MgHgSn<sub>2</sub>P<sub>4</sub> (I-4, No. 82), magnesium monovacancy (VMg), growth conditions most conducive to defect formation
functional: r²SCAN+rVV10 with HSE06 band edges
remark: further charges may be stable
formation energy with Fermi level in mid gap: 2.19 eV